{"compound": "Rb2PbPuTe4", "space_group": "P2/m", "method": "r2SCAN+rVV10", "E_hull [meV/atom]": 29, "cohesive energy [eV atom⁻¹]": 3.39, "density [g cm⁻³]": 6.07, "formation energy with SOC [eV atom⁻¹]": -1.055}
{"compound": "Ga₂Al₄AsSb₅", "space_group": "No. 156", "method": "mBEEF", "average electron effective mass [m_e]": 0.08}
{"compound": "L21 NdAg₂In", "method": "r²SCAN", "plasma frequency ωp [eV]": 4.5, "rms Fermi velocity √⟨v_F²⟩ [×10⁶ m/s]": 0.71, "total DOS at the Fermi level (both spins) [per eV per atom]": 0.34, "electron–phonon coupling constant λ": 0.45, "transport electron-phonon coupling constant": 0.48, "λtr-weighted median phonon energy [meV]": 5.6}
{"compound": "non-crystalline HfO₂-TiO₂-Al₂O₃ (molar ratio 69.2:20.9:9.9)", "method": "r2SCAN+rVV10", "remark": "a learned potential made the glass", "density [g cm⁻³]": 7.642, "tensile modulus [GPa]": 138.179, "mean number of nearest neighbours around a cation": 6.010, "average distance between bonded atoms [Å]": 2.038, "ΔEf [eV atom⁻¹]": -3.567}
{"compound": "PdAuAgIn", "space_group": "No. 119", "method": "DFT-LDA", "near-Fermi-level density of states (DOS, window half-width ≈ 0.2 eV) [states/eV per atom]": 0.376, "avg. Fermi velocity vF [10⁵ m/s]": 9.007}
{"compound": "HfNi4Ga", "space_group": "F-43m", "method": "r²SCAN", "average Bader charge of Hf [e]": 1.66, "average Bader charge of Ni [e]": -0.45, "average Bader charge of Ga [e]": 0.14}
{"compound": "Pb₆CdSTe₆", "space_group": "No. 160", "system": "-1.5% biaxial strain in the (0001) plane", "method": "GGA-PBEsol", "min. optical phonon freq. at Γ (imag. as negative) [cm-1]": 24.18}
{"compound": "BaCu(CO3)F2", "space_group": "Pbcm", "method": "r²SCAN", "mean Bader basin volume V_Bader of Ba [Å^3]": 22.8, "mean Bader basin volume V_Bader of Cu [Å^3]": 9.5, "mean Bader basin volume V_Bader of C [Å^3]": 2.8, "mean Bader basin volume V_Bader of O [Å^3]": 12.5, "mean Bader basin volume V_Bader of F [Å^3]": 13.6}
{"compound": "β-W-type Nb₃In", "system": "Ti substitutional on In (Ti_In), 1 in 8", "method": "r2SCAN+rVV10", "near-Fermi-level density of states (DOS, window half-width ≈ 0.4 eV) [states/eV per atom]": 1.142}
{"compound": "keutschite (AgCu₂AsS₄)", "method": "r²SCAN", "elastic stiffness constant C11 [GPa]": 97.5, "elastic stiffness constant C12 [GPa]": 66.2, "elastic stiffness constant C13 [GPa]": 62.9, "elastic stiffness constant C33 [GPa]": 89.1, "elastic stiffness constant C44 [GPa]": 31.3, "elastic stiffness constant C66 [GPa]": 41.2}
{"compound": "Ni2PbGa2", "space_group": "P63/mmc", "method": "GGA-PBEsol", "formation enthalpy [eV atom⁻¹]": -0.1}
{"compound": "Ca₂Ag", "space_group": "No. 140", "method": "r²SCAN", "cell parameter a [Å]": 7.480, "length of lattice vector c [Å]": 6.663, "density [g cm⁻³]": 3.350, "average nearest-neighbor distance [Å]": 3.222}